{"formula": "KTcCl5", "sg": "P-1, no. 2", "xc": "r2SCAN+rVV10", "CBM effective mass [m_e]": 1.30}
{"formula": "K2PbSnBr6", "sg": "R3, no. 146", "xc": "r2SCAN shifted to the HSE06 gap + SOC", "index of refraction at 589 nm for light polarized perpendicular to the c-axis": 2.38, "index of refraction for c-polarized light (589 nm)": 2.34}
{"formula": "Sc3Cu3SeS5", "sg": "P31m", "xc": "r2SCAN+D3(BJ)", "hole effective mass (harmonic mean over directions) [m_e]": 0.675}
{"formula": "(101)-oriented Fe8Al surface", "sg": "I4/mmm, no. 139", "case": "terminated by 3 Fe over Fe2Al", "xc": "r2SCAN", "on-site magnetic moment μ of the outermost Fe atoms [μ_B]": 2.97}
{"formula": "BaSrSi", "sg": "Pnma", "xc": "LDA", "cell volume per atom [Å³ per atom]": 33.4}
{"formula": "La3GaSi", "sg": "P2_1/m, no. 11", "xc": "r2SCAN", "E_form [eV/atom]": -0.60}
{"formula": "Pd(SO4)2", "sg": "C2/m", "case": "holes", "xc": "r2SCAN + SOC", "remark": "The undoped crystal's own electrons and holes change the coefficient by 10 μV/K or more up to 10¹⁸ per cm³ at 900 K, and the second set's often at heavier doping and lower temperature too. Those values hang on the gap, and on giving electrons and holes the same relaxation time. r2SCAN usually makes a gap too narrow. HSE06 gives these bands a gap of 2.83 eV; The holes are so heavy that they may hop rather than move in bands, which the calculation assumes", "max. power factor/τ (T = 300 K) [×10¹⁰ W/(m K² s)]": 14, "max. power factor/τ (T = 600 K) [×10¹⁰ W/(m K² s)]": 18, "max. power factor/τ (T = 900 K) [×10¹⁰ W/(m K² s)]": 21}
{"formula": "(11-20)-oriented MgPbF6 surface", "sg": "R-3, no. 148", "case": "thickness t = 13.3 Å", "xc": "r2SCAN", "CBM depth below vacuum [eV]": 6.41}
{"formula": "AgCuVO4", "sg": "I-4, no. 82", "xc": "r2SCAN", "effective mass of electrons in the (001) plane [m_e]": 2.8, "electron effective mass along [001] [m_e]": 1.2}
{"formula": "C13H13NO", "sg": "P-1, no. 2", "xc": "r2SCAN+rVV10", "C44 [GPa]": 3.3, "C55 [GPa]": 9.4, "C66 [GPa]": 10.1, "C14 [GPa]": -0.2, "C15 [GPa]": -1.9, "C16 [GPa]": -0.6}
{"formula": "BaTe2O6", "sg": "Cmcm, no. 63", "xc": "r2SCAN", "u_rms(O) along a at 298 K [Å]": 0.108, "u_rms(O) along b at 298 K [Å]": 0.097, "u_rms of O along c at 298 K [Å]": 0.101}
{"formula": "ordered HgTe0.8Se0.2", "sg": "R3m, no. 160", "case": "free carriers (electrons)", "xc": "HSE06 + SOC", "thermoelectric power (TEP) at room temperature with doping of 1e+18 per cubic centimetre [μV/K]": -50, "thermoelectric power (TEP) at room temperature with doping of 1e+19 per cubic centimetre [μV/K]": -97, "thermoelectric power (TEP) at room temperature with doping of 1e+20 per cubic centimetre [μV/K]": -22}